First-principles data

* tetragonal ordered NaBr0.5Cl0.5 in P4/mmm, tetragonal: TPSS enthalpy of mixing ΔH_mix from the Fm-3m end members NaCl and NaBr 11.03 meV atom⁻¹